Computed values

IrSbSe [P213], on the lattice of IrSbS; hybrid DFT (HSE06); theoretical electronic band gap 1.81 eV
KPrTe2 [R-3m], at 300 K; r2SCAN+rVV10; frequency below which phonons contribute 50% of κL 50 cm-1; frequency below which phonons contribute 90% of κL 103 cm-1
Bi2B8O15 (bismuth octaborate) [P-1, No. 2], (001) face, outermost layer O, subsurface BiB2O3, from the bulk band edges; hybrid DFT (HSE06); surface ionization potential 5.75 eV
YCuZnAl2 [I4mm, No. 107]; DFT (r2SCAN) (remark: metallic, and in good metals electrons carry most of the heat); electronic thermal conductivity from the Wiedemann–Franz law at 300 K 77 W/m·K; Pugh ratio (K/G) 1.67; longitudinal elastic wave velocity (vl) 5.80 km s⁻¹; vt 3.34 km s⁻¹; Debye sound velocity vD 3.71 km s⁻¹; TD 425 K; minimum phonon thermal conductivity 1.0 W/m·K
La3Te4Br [Pnma, No. 62]; r2SCAN+rVV10 shifted to the HSE06 gap; refractive index at 589 nm for light polarized along a 3.35; index of refraction for b-polarized light (589 nm) 3.32; real part of the refractive index for E ∥ c at 589 nm 3.38
BaZn2F7 [Cmmm, No. 65]; DFT (r2SCAN); real part of the dielectric constant at a wavelength of 633 nm 0.82; optical dielectric constant (imaginary part, 633 nm) 0.78
Na2Sc(CO3)(PO4) [P21/m, No. 11]; DFT (r2SCAN); theoretical electronic band gap 5.03 eV
cubic perovskite rubidium trichloromanganate; r2SCAN+U; shear elastic modulus 19.2 GPa; Young's modulus E 48.7 GPa; negative ratio of transverse to axial strain 0.27; crystal density 3.14 g/cc; bulk modulus under hydrostatic loading 35.1 GPa; universal elastic anisotropy (AU) 0.01 [observed: RbMnCl3 (hexagonal, hexagonal BaTiO3 type, P63/mmc): density 3.1 g/cm³ (immersion)]
Ni6AlGe [P4/mmm, No. 123]; DFT (r2SCAN); 3d orbital population per Ni atom (occupied states) 8.9; occupied Ni 3d band center relative to the Fermi level -2.06 eV; 3p orbital population per Al atom (occupied states) 2.4; occupied Al 3p band center relative to the Fermi level -4.35 eV; 4s orbital population per Ge atom (occupied states) 1.5; occupied Ge 4s band center relative to the Fermi level -9.70 eV
ZrS3 (zirconium trisulphide) [P21/m, No. 11]; r2SCAN+rVV10; theoretical Eg (1L) 1.49 eV; theoretical smallest direct gap of the isolated layer 1.53 eV
Sc2TiTe4 [C2/m, No. 12]; hybrid DFT (HSE06); theoretical electronic band gap 0.87 eV
Li3MgAl4 [P-4m2, No. 115], neutral Mg vacancy defect, 32-atom cell, from the pure elements; r2SCAN+D3(BJ) (remark: doubtful: it includes the strain energy of another functional's geometry); energy of formation -0.23 eV